crystal	symmetry	theory	cell volume V [Å³]	number of formula units Z
monoclinic IrZrSr2O6	#12	PBEsol	257.1	2